DFT results

rhombohedral MgLa₂NbO₆ (R3̄, No. 148) / DFT-r2SCAN / cell volume (hexagonal axes, Z = 3) 380.2 Å³
trigonal GaAlSb₂ (P3m1, No. 156) / DFT (LDA) / cell volume 112.3 Å³ / number of atoms in the cell 4 / volume per atom 28.08 Å³
monoclinic LaY₅Bi₆ (C2/m, No. 12) / DFT-r2SCAN / unit cell volume 779.3 Å³ / number of formula units Z 2
rhombohedral Au₂CuSn (R3m, No. 160) / BEEF-vdW / cell volume (hexagonal axes) 243.3 Å³ / number of formula units Z 3